{"compound": "In₂PSb", "space_group": "R3m", "method": "r2SCAN", "unit cell volume (hexagonal axes) [Å³]": 727.6, "number of atoms in the cell": 24}
{"compound": "Mn₉Ni₃O₁₆ (manganese nickel oxide)", "space_group": "C2", "method": "PBE+U", "unit cell volume [Å³]": 636.2, "number of formula units Z": 2}
{"compound": "TaCo4Al3", "space_group": "I4/mmm", "method": "r2SCAN", "unit cell volume (Z = 2) [Å³]": 195.2}
{"compound": "K₃TaSe₄ (potassium tantalum selenide)", "space_group": "Ama2", "method": "r2SCAN+rVV10", "unit cell volume (32 atoms) [Å³]": 1094, "volume per atom [Å³]": 34.20}
{"compound": "WMoGe₂Si₂", "space_group": "Amm2", "method": "PBE", "unit cell volume [Å³]": 348.4, "number of atoms in the cell": 24}
{"compound": "V₁₂Ge₃As", "space_group": "Fm3̄", "method": "r2SCAN", "unit cell volume [Å³]": 848.4, "number of atoms in the cell": 64}
{"compound": "NiSn2Sb", "space_group": "I-42d", "method": "r2SCAN+rVV10", "unit cell volume (16 atoms) [Å³]": 379.7}
{"compound": "PbVO3Cl", "space_group": "Pca21", "method": "r2SCAN+rVV10", "unit cell volume [Å³]": 362.2, "number of atoms in the cell": 24, "volume per atom [Å³]": 15.09}
{"compound": "Cs₂NaP (cesium sodium phosphide)", "space_group": "P6₃/mmc", "method": "B1WC", "unit cell volume [Å³]": 299.1, "number of formula units Z": 2}
{"compound": "Ba(N₃)₂ (barium azide)", "space_group": "P2₁/m", "method": "PBE+D3", "unit cell volume (Z = 2) [Å³]": 228.8, "volume per atom [Å³]": 16.34}
{"compound": "Au₂ZnSnS₃Te", "space_group": "Cm", "method": "PET-MAD-S 1.6 (machine-learned potential)", "unit cell volume [Å³]": 395.1, "number of atoms in the cell": 16}
{"compound": "MgAl₂GeN₄", "space_group": "I4̄2m", "method": "WC", "unit cell volume (16 atoms) [Å³]": 179.8, "volume per atom [Å³]": 11.24}
{"compound": "Mg₂TeSe", "space_group": "Pna2₁", "method": "HSE06", "unit cell volume (16 atoms) [Å³]": 478.1}
{"compound": "Ta4Mn", "space_group": "I4/m", "method": "r2SCAN", "unit cell volume (Z = 2) [Å³]": 165.6}
{"compound": "V₇Ga intermetallic", "space_group": "Im3̄m", "method": "r2SCAN", "unit cell volume (16 atoms) [Å³]": 218.4, "volume per atom [Å³]": 13.65}
{"compound": "Zn₃Sn₂SiO₉", "space_group": "C2", "method": "SevenNet-0+D3(BJ) (machine-learned potential)", "unit cell volume (Z = 2) [Å³]": 468.9}